Calculated properties

Within DFT-r2SCAN, FeHf8Te6 (Pmmn) is found to have a magnetic moment of 0.00 μB/atom.
monoclinic Lu₂NiO₅ (No. 15) was studied in r2SCAN+U, where its magnetic moment equals 0.00 μB/atom.